Computed values

With r2SCAN, we obtain for LaTi2Sn (space group Cmcm) a nearest-neighbour Ti–Ti distance of 2.80 Å, a d_NN(Ti–Sn) of 2.93 Å and a d_NN(La–Sn) of 3.25 Å.
With r2SCAN, we obtain for RhPt7 (space group Fm-3m) a R(450 nm) of 72 %, a R(550 nm) of 77 %, a R(633 nm) of 77 % and a R(650 nm) of 78 %.
With r2SCAN+rVV10 with HSE06 band edges, we obtain for the SiO2(001) (P4_12_12)/monoclinic ScTaO4(110) interface, fit 2 a ΔE_v (SiO2 relative to ScTaO4) of -0.659 eV and a ΔE_c (SiO2 relative to ScTaO4) of 1.10 eV.
With r2SCAN, we obtain for PbMoSe4 (space group P-1) an atomic volume of 26.4 Å3/atom.